Calculated properties

VGaIn2O6 (R3) / r²SCAN+U / heat of formation: -2.10 eV per atom
Sn4CuPt3Y2 (P-4m2) / r²SCAN / ρλ figure of merit along the worst transport axis: 16.2 ×10⁻¹⁶ Ω m²